With r2SCAN meta-GGA, we obtain for ScMnCoGe2 (I-4m2) a color coordinate L* of 75, a CIELAB a* of 0.00, a b* of 3 and a C* (CIELAB color) of 3.

With r2SCAN meta-GGA, we obtain for Rh2AgB (#164) a color coordinate L* of 78, a CIELAB a* of 2, a b* of 9 and a C* (CIELAB color) of 9.

With r2SCAN meta-GGA, we obtain for PtGeSi (#14) a color coordinate L* of 72, a CIELAB a* of 4, a b* of 2 and a C* (CIELAB color) of 5.

Calculations on Ti2Pd3In2 (R-3m) with r2SCAN meta-GGA yield a color coordinate L* of 77, a CIELAB a* of 1, a b* of 5 and a C* (CIELAB color) of 6.